α-SnSe in Pnma by rev-vdW-DF2 => volume of the conventional unit cell (Z = 4) 218.1 Å³, volume per atom 27.26 Å³